DFT results

crystal, space group, theory, mean imaginary part of the interband dielectric function from 800 to 2500 nm
orthorhombic TiTaB, Cmcm, r2SCAN, 24
Cu2GeSiAs4, I-4, r2SCAN, 17
tetragonal VNiRhGa, I4̄m2, r2SCAN, 37
monoclinic Nb₄CTe₅, C2/m, r2SCAN, 21
TiNbIn2, P4/mmm, r2SCAN, 33
orthorhombic SrAu₂ZnGe, Imm2, r2SCAN, 19
MoMnPt6, P4/mmm, r2SCAN, 56
orthorhombic Ti₂Pd₂Au, Cmcm, r2SCAN, 30
monoclinic Zr₄Ni₂Al₅, P2/m, r2SCAN, 38
La2PdPt3Sb4, P-4m2, r2SCAN, 31
orthorhombic Ba₂Sb₂As, Immm, r2SCAN+rVV10, 12
Y2Sc2Si2N, I4/mmm, r2SCAN, 18
hexagonal Zr₃Co₂Zn₃, P6̄2m, r2SCAN, 45
trigonal Nb₁₀Ga₆N, P3̄1m, r2SCAN, 38
rhombohedral Ti₃Al₂, R3̄m, r2SCAN, 28
tetragonal YSc₂Al₉, P4/mmm, r2SCAN, 13
orthorhombic SrAg₆Au₆, Immm, r2SCAN, 36
rhombohedral Y₂SiTe, R3̄m, r2SCAN+rVV10, 13
monoclinic CaRh₂Sb₂, C2/m, r2SCAN, 18
WRh5Pt6, Immm, r2SCAN, 93
Er, P63/mmc, r2SCAN, 23
tetragonal Au₂AgGa, P4/mmm, r2SCAN, 31
La2Pt4CuSn3, P-4m2, r2SCAN, 32